We ran r2SCAN+rVV10 on YInGa2Br6 (R3) and found that its hull distance is 111 meV per atom, its atomization energy per atom is 3.35 eV per atom and its theoretical density is 3.96 g cm⁻³.
We ran r2SCAN+rVV10 on Pb2Bi2S5 (P-3m1) and found that its hull distance is 23 meV per atom, its atomization energy per atom is 3.49 eV per atom, its theoretical density is 7.00 g cm⁻³ and its formation energy E_f calculated with spin–orbit coupling (SOC) is -0.407 eV per atom. When Pb2Bi2S5 (cosalite, Pnma) is measured, the density is 6.76 g/cm³.
We ran r²SCAN on tetragonal Sr5Ni2Bi (No. 140) and found that its hull distance is 98 meV per atom, its atomization energy per atom is 2.85 eV per atom, its theoretical density is 4.78 g cm⁻³ and its formation energy E_f calculated with spin–orbit coupling (SOC) is -0.277 eV per atom.
When PbHgBr2 (R-3m) is calculated with r2SCAN+rVV10, the hull distance is 132 meV per atom, the atomization energy per atom is 2.36 eV per atom, the theoretical density is 6.43 g cm⁻³ and the formation energy E_f calculated with spin–orbit coupling (SOC) is -0.568 eV per atom.